DFT results

At the PBE level, rubidium hexafluorophosphate (RbPF₆) (R-3m, no. 166) shows a total magnetic moment per atom of 0.00 Bohr magnetons per atom. According to PBEsol, SrCuPF (P4/nmm, no. 129) has a total magnetic moment per atom of 0.00 Bohr magnetons per atom.